Simulation summary

BiNiO4 in I4_1md | r²SCAN+U | total magnetic moment per atom 0.2 μB/atom
Ta4WFe in P-3m1 | DFT (r2SCAN) | total magnetic moment per atom 0.0 μB/atom
Tl2Te in P-3m1 | HSE06+D3 | total magnetic moment per atom 0.0 μB/atom
K3Fe5(PO4)6 in C2/c | r²SCAN+U | total magnetic moment per atom 0.0 μB/atom
chopinite Mg3(PO4)2 in P21/c | hybrid DFT (HSE06) | total magnetic moment per atom 0.0 μB/atom
Hf3Zr2CrN6 in P2/m, uniaxial strain ε = +1% along [100] | DFT (r2SCAN) | total magnetic moment per atom 0.2 μB/atom
Nb2Co7 in C2/m | DFT (r2SCAN) | total magnetic moment per atom 1.0 μB/atom
Ag2CuBr6 in P2_1/c | r²SCAN+rVV10 | total magnetic moment per atom 0.0 μB/atom
Ti2NbAl2 in R-3m | DFT (r2SCAN) | total magnetic moment per atom 0.0 μB/atom
Ho3Cu4Ge4 in Immm | DFT (r2SCAN) (remark: 4f moments left out) | total magnetic moment per atom 0.0 μB/atom
SrNiHf2O6 in Pmn2_1 | r²SCAN+U (remark: the magnetic order is undecided) | total magnetic moment per atom 0.0 μB/atom
CrHfO5 in I2_12_12_1 | r²SCAN+rVV10 | total magnetic moment per atom 0.0 μB/atom
LaMn5Si3 in Cmcm | DFT (r2SCAN) | total magnetic moment per atom 0.0 μB/atom
VCr2Pd9 in P4/mmm | DFT (r2SCAN) | total magnetic moment per atom 0.1 μB/atom
YAg6Zn6 in Immm | DFT (r2SCAN) | total magnetic moment per atom 0.0 μB/atom
CuMoO4 in P2_1/c | r²SCAN+U | total magnetic moment per atom 0.0 μB/atom
BaPdO(AsO4) in C2/c | DFT (r2SCAN) | total magnetic moment per atom 0.0 μB/atom
PbScIn5Hf(BO3)8 in R3 | DFT (r2SCAN) | total magnetic moment per atom 0.0 μB/atom
CeRhAs in Pnma | PBE0 | total magnetic moment per atom 0.0 μB/atom
Ag3Rh2NpS6 in C2/m | DFT (r2SCAN) | total magnetic moment per atom 0.0 μB/atom
V2AsTe3I in P3m1 | r²SCAN+D4 | total magnetic moment per atom 0.0 μB/atom
YCu2Zn9 in I41/amd | DFT (r2SCAN) | total magnetic moment per atom 0.0 μB/atom
La2Cu2O5 in P-1 | DFT (r2SCAN) | total magnetic moment per atom 0.0 μB/atom
RbCoF3 in Pm-3m | revPBE+D3 (remark: in its own antiferromagnetic order) | total magnetic moment per atom 0.0 μB/atom